magnesium nickel oxide Mg3NiO4 (space group Cmmm) | r2SCAN+U | E_above_hull: 8 meV/atom | volumetric mass density: 4.39 g/cc
LaCuIn intermetallic (space group P-62m) | r2SCAN | ρ(300 K): 75.0 μΩ cm
Sc6TaTe7I7 (space group P3) | r2SCAN+D4 | net spin moment: 0.00 Bohr magnetons per atom
ilmenite-type ZnTiO3 (space group R-3), Ce on Zn's site | r2SCAN with HSE06 band edges | ZPL energy for hole capture by the +1 charge state: 2.93 eV | reorganisation energy λ for hole capture by a centre of charge +1: 0.67 eV | average phonon energy for hole capture in charge state +1: 74 meV | lower bound on the Huang–Rhys factor S for hole capture in charge state +1: 9.0 | classical nonradiative hole-trapping barrier (defect charge +1 before capture): 1.91 eV | emission peak energy for radiative hole capture in charge state +1: 2.26 eV
YCu2Ga3 intermetallic (space group C2/m) | r2SCAN | Drude plasma energy ħΩ_p: 4.54 eV | root-mean-square Fermi velocity: 7.05 ×10⁵ m/s | ρ·λ: 18.1 ×10⁻¹⁶ Ω m² | lowest free-carrier plasma energy: 3.56 eV | maximum Drude plasma frequency: 5.61 eV | ρ0λ along the best axis: 12.3 ×10⁻¹⁶ Ω m²
VP2Se6 (space group R3) | r2SCAN+rVV10 | volume scaling exponent of the magnetic moment: -0.03 | bulk modulus (K): 19.3 GPa
zinc indium aluminum sulfide ZnInAlS4 (space group I-4) | r2SCAN | elastic stiffness constant C16: -2.1 GPa
NbAu5 (space group Cmmm), -0.8% uniaxial strain along [001] | MACE-MPA-0 (machine-learned potential) (remark: doubtful: it relaxed to a cell whose proportions differ from the given one's by over 8%; without LO-TO splitting) | highest phonon wavenumber at q = 0 (without LO–TO splitting): 146 1/cm
indium gallium aluminum phosphide InGaAlP3 (space group Pmm2) | r2SCAN | lowest optical phonon frequency at Γ (imaginary shown as negative): 59.62 1/cm | lattice thermal conductivity at 300 K, averaged over x, y and z: 31.79 W/mK | mean phonon thermal conductivity κph at 300 K, excluding phonon-isotope scattering: 32.09 W/mK
monoclinic hafnium oxide, La atom occupying a Hf lattice site complexed with a Zr atom occupying a Hf lattice site | r2SCAN | lowest total energy found for defects 4.54 Å apart minus that of the nearest pair in the -1 charge state: 0.01 eV
Sn3AsTe2 (space group P-3m1) | r2SCAN+rVV10 | a-axis plasma frequency: 4.81 eV | plasma frequency along the b axis: 4.81 eV | unscreened plasma frequency along c: 4.48 eV | max. eigenvalue of the ωp tensor: 4.81 eV
SrAg2GeSeS3 (space group P1), electrons as charge carriers | HSE06 + spin-orbit coupling | thermoelectric power at 900 K and a carrier density of 1e+18 cm⁻³: -502 μV/K | thermoelectric power at 900 K and a carrier density of 1e+19 cm⁻³: -310 μV/K | thermoelectric power at 900 K and a carrier density of 1e+20 cm⁻³: -159 μV/K
cesium zinc antimonide Cs4ZnSb2 (space group R-3m) | PET-OMAD-S (machine-learned potential) | G_VRH: 7.30 GPa | VRH Young's modulus: 18.08 GPa | elastic tensor component C11: 23.38 GPa | elastic tensor component C12: 10.87 GPa | elastic tensor component C13: 0.34 GPa | elastic tensor component C33: 33.68 GPa
potassium sodium lanthanum iodide KNa2LaI6 (space group R3) | PBEsol | lowest optical phonon frequency at Γ (imaginary shown as negative): 26.45 1/cm | average ε∞: 3.546 | n∞ (orientational average): 1.883 | linear birefringence (e-ray index minus o-ray index): 0.008
aluminum vanadium oxide AlV2O5 (space group C2/c) | r2SCAN+U | maximum altermagnetic splitting ΔE_max: 0.58 eV | average altermagnetic spin splitting: 0.121 eV | stabilization energy of the best altermagnetic state over the best non-altermagnetic state: 0.0 meV per magnetic atom
Sr2Pt6SiB (space group R-3m) | r2SCAN | heat of formation: -0.84 eV per atom